First-principles data

Ta₄Co₂C (Fd3̄m, no. 227) | DFT (r2SCAN) | plasma frequency: 1.98 eV | √⟨v_F²⟩: 1.88 ×10⁵ m/s | product of resistivity and mean free path: 27.9 ×10⁻¹⁶ Ω m² | transport spin polarisation: 33 %
MnRhCu₂ (P4/mmm, no. 123) | DFT (r2SCAN) | plasma frequency: 4.67 eV | √⟨v_F²⟩: 5.22 ×10⁵ m/s | product of resistivity and mean free path: 12.5 ×10⁻¹⁶ Ω m² | ω_p,min: 3.86 eV | highest plasma frequency ω_p in any direction: 5.03 eV | ρλ product along the best axis: 10.8 ×10⁻¹⁶ Ω m²
Ag₃Bi₃InSe₈ (R3̄m, no. 166) | r²SCAN+rVV10 | plasma frequency: 2.81 eV | √⟨v_F²⟩: 5.31 ×10⁵ m/s | product of resistivity and mean free path: 34.6 ×10⁻¹⁶ Ω m² | ω_p,min: 2.60 eV | highest plasma frequency ω_p in any direction: 2.91 eV | ρλ product along the best axis: 32.8 ×10⁻¹⁶ Ω m²
Sc₆MgZn₅ (Immm, no. 71) | DFT (r2SCAN) | plasma frequency: 3.42 eV | √⟨v_F²⟩: 3.42 ×10⁵ m/s | product of resistivity and mean free path: 15.5 ×10⁻¹⁶ Ω m² | ω_p,min: 3.23 eV | highest plasma frequency ω_p in any direction: 3.55 eV | ρλ product along the best axis: 14.7 ×10⁻¹⁶ Ω m²
Ba₂F₅ (Ibam, no. 72) | DFT (r2SCAN) | plasma frequency: 1.80 eV | √⟨v_F²⟩: 4.04 ×10⁵ m/s | product of resistivity and mean free path: 61.9 ×10⁻¹⁶ Ω m² | ω_p,min: 0.10 eV | highest plasma frequency ω_p in any direction: 3.10 eV | ρλ product along the best axis: 20.8 ×10⁻¹⁶ Ω m²
ordered NiIn₀.₅Ga₂.₅ (Immm, no. 71) | DFT (r2SCAN) | plasma frequency: 5.74 eV | √⟨v_F²⟩: 7.84 ×10⁵ m/s | product of resistivity and mean free path: 12.4 ×10⁻¹⁶ Ω m² | ω_p,min: 4.31 eV | highest plasma frequency ω_p in any direction: 6.57 eV | ρλ product along the best axis: 9.66 ×10⁻¹⁶ Ω m²
Sm₃Tl₅ (Cmcm, no. 63) | DFT (r2SCAN) | plasma frequency: 2.88 eV | √⟨v_F²⟩: 4.22 ×10⁵ m/s | product of resistivity and mean free path: 26.8 ×10⁻¹⁶ Ω m² | ω_p,min: 2.65 eV | highest plasma frequency ω_p in any direction: 2.99 eV | ρλ product along the best axis: 25.3 ×10⁻¹⁶ Ω m²
Mg6ZnSb (Amm2) | DFT (r2SCAN) | plasma frequency: 4.51 eV | √⟨v_F²⟩: 7.36 ×10⁵ m/s | product of resistivity and mean free path: 18.8 ×10⁻¹⁶ Ω m² | ω_p,min: 3.77 eV | highest plasma frequency ω_p in any direction: 5.11 eV | ρλ product along the best axis: 15.1 ×10⁻¹⁶ Ω m²
Ru₂WAl (Fm3̄m, no. 225) | DFT (r2SCAN) | plasma frequency: 3.99 eV | √⟨v_F²⟩: 3.16 ×10⁵ m/s | product of resistivity and mean free path: 11.1 ×10⁻¹⁶ Ω m² | transport spin polarisation: 19 %
Hf₆Os₇Al₁₆ (Fm3̄m, no. 225) | DFT (r2SCAN) | plasma frequency: 2.07 eV | √⟨v_F²⟩: 2.08 ×10⁵ m/s | product of resistivity and mean free path: 28.8 ×10⁻¹⁶ Ω m²
Ca₂NiZn (Amm2, no. 38) | DFT (r2SCAN) | plasma frequency: 4.31 eV | √⟨v_F²⟩: 5.55 ×10⁵ m/s | product of resistivity and mean free path: 15.5 ×10⁻¹⁶ Ω m² | ω_p,min: 3.27 eV | highest plasma frequency ω_p in any direction: 5.48 eV | ρλ product along the best axis: 10.3 ×10⁻¹⁶ Ω m²
La₃Zn₃In₂ (Cmcm, no. 63) | DFT (r2SCAN) | plasma frequency: 2.29 eV | √⟨v_F²⟩: 2.89 ×10⁵ m/s | product of resistivity and mean free path: 28.6 ×10⁻¹⁶ Ω m² | ω_p,min: 1.99 eV | highest plasma frequency ω_p in any direction: 2.44 eV | ρλ product along the best axis: 25.1 ×10⁻¹⁶ Ω m²